Calculated properties

1. Sc2Se3 [Fddd], +3% uniaxial strain along [001], other dimensions held: r2SCAN meta-GGA harmonic mean of the directional hole effective masses 0.377 m_0, energy relative to the unstrained structure 6.643 meV atom⁻¹, uniaxial stress σ (positive in tension) 2.959 GPa
2. Pb3SeO4I2 [Amm2]: DFT (PBEsol) (remark: doubtful) harmonic mean of the directional hole effective masses 0.751 m_0
3. Na2AsF5 [I4mm]: DFT (PBEsol) harmonic mean of the directional hole effective masses 3.910 m_0
4. SnHgZn2S4 [I-42m], -3% biaxial strain in the (001) plane, other dimensions held: WC harmonic mean of the directional hole effective masses 1.292 m_0
5. B₂NP [Pmn2₁]: WC harmonic mean of the directional hole effective masses 0.373 m_0
6. Ga₂S₂Te [Cc]: DFT-LDA harmonic mean of the directional hole effective masses 0.495 m_0, shear modulus (VRH average) 19.95 GPa, aggregate Young's modulus Y (VRH) 49.97 GPa, VRH Poisson's ratio 0.252, vL (polycrystal) 3.646 km/s
7. ordered Cd₀.₂₅Mg₀.₇₅S₀.₇₅Se₀.₂₅ [Pmm2]: PBEsol+D3(BJ)-ATM harmonic mean of the directional hole effective masses 0.558 m_0, shear modulus (VRH average) 16.18 GPa, aggregate Young's modulus Y (VRH) 44.48 GPa, VRH Poisson's ratio 0.375, vL (polycrystal) 5.019 km/s
8. Cs₂ScI₅ (cesium scandium iodide) [P4/mmm], +0.75% uniaxial strain along [001]: DFT (PBEsol) (remark: doubtful) harmonic mean of the directional hole effective masses 0.787 m_0